Computed values

Ag(C6H6N4)(PF6) (P-1); r2SCAN+rVV10; single-crystal elastic constant C24 7.9 GPa; single-crystal elastic constant C25 -1.0 GPa; single-crystal elastic constant C26 -28.4 GPa; single-crystal elastic constant C34 8.3 GPa; single-crystal elastic constant C35 -0.8 GPa; single-crystal elastic constant C36 -0.9 GPa
SrPdPtO<sub>6</sub> (No. 149); r²SCAN; single-crystal elastic constant C11 194 GPa; single-crystal elastic constant C12 109 GPa; single-crystal elastic constant C13 64.7 GPa; single-crystal elastic constant C33 104 GPa; single-crystal elastic constant C44 39.8 GPa; single-crystal elastic constant C15 -13.0 GPa
Er2Co3Si5 (C2/c); r²SCAN; single-crystal elastic constant C46 -5.9 GPa
LaBiSe (No. 139); r2SCAN+rVV10; single-crystal elastic constant C11 126 GPa; single-crystal elastic constant C12 61.2 GPa; single-crystal elastic constant C13 23.8 GPa; single-crystal elastic constant C33 117 GPa; single-crystal elastic constant C44 28.7 GPa; single-crystal elastic constant C66 65.9 GPa
PdGeSbO<sub>6</sub> (No. 15); r²SCAN; single-crystal elastic constant C44 93.3 GPa; single-crystal elastic constant C55 61.6 GPa; single-crystal elastic constant C66 100 GPa; single-crystal elastic constant C15 3.3 GPa; single-crystal elastic constant C25 11.1 GPa; single-crystal elastic constant C35 11.6 GPa
ZrSnSe<sub>4</sub> (No. 44); r2SCAN+rVV10 and r2SCAN; single-crystal elastic constant C11 98.0 GPa; single-crystal elastic constant C12 18.0 GPa; single-crystal elastic constant C13 13.3 GPa; single-crystal elastic constant C22 85.1 GPa; single-crystal elastic constant C23 11.0 GPa; single-crystal elastic constant C33 31.2 GPa
Cu<sub>6</sub>TiNbSe<sub>8</sub> (No. 111); r²SCAN; single-crystal elastic constant C11 72.1 GPa; single-crystal elastic constant C12 15.4 GPa; single-crystal elastic constant C13 15.7 GPa; single-crystal elastic constant C33 72.9 GPa; single-crystal elastic constant C44 16.0 GPa; single-crystal elastic constant C66 13.2 GPa
BaCrSbO<sub>6</sub> (No. 149); r2SCAN+U; single-crystal elastic constant C11 217 GPa; single-crystal elastic constant C12 116 GPa; single-crystal elastic constant C13 48.3 GPa; single-crystal elastic constant C33 102 GPa; single-crystal elastic constant C44 30.7 GPa; single-crystal elastic constant C15 18.6 GPa
C<sub>12</sub>H<sub>12</sub>Dy<sub>2</sub>N<sub>2</sub>O<sub>16</sub> (No. 2); r2SCAN+rVV10; single-crystal elastic constant C45 -4.5 GPa; single-crystal elastic constant C46 -17.6 GPa; single-crystal elastic constant C56 -2.1 GPa
CuZnAs<sub>2</sub>O<sub>7</sub> (No. 14); r²SCAN; single-crystal elastic constant C44 49.5 GPa; single-crystal elastic constant C55 34.8 GPa; single-crystal elastic constant C66 48.0 GPa; single-crystal elastic constant C15 -34.1 GPa; single-crystal elastic constant C25 -17.9 GPa; single-crystal elastic constant C35 -17.1 GPa
Na<sub>3</sub>VF<sub>6</sub> (sodium hexafluorovanadate(III)) (No. 14); r2SCAN+U; single-crystal elastic constant C46 -1.3 GPa
La<sub>2</sub>RuAuC (No. 123); r²SCAN; single-crystal elastic constant C11 171 GPa; single-crystal elastic constant C12 50.1 GPa; single-crystal elastic constant C13 43.8 GPa; single-crystal elastic constant C33 343 GPa; single-crystal elastic constant C44 16.1 GPa; single-crystal elastic constant C66 28.7 GPa